Computed values

DFT (r2SCAN) predicts that Y2CI (P63/mmc) has a net magnetic moment per f.u. of 0.00 μ_B.
DFT-PBE gives Tl2ZnI4 (P21) a magnetic moment per formula unit of 0.00 μB.
r2SCAN+rVV10 gives SrC2O2N2 (C2) a net magnetic moment of 0.00 μB/formula unit.
DFT (r2SCAN) predicts that SrAu11Sn intermetallic (C2/m) has a magnetic moment per formula unit of 0.00 μB.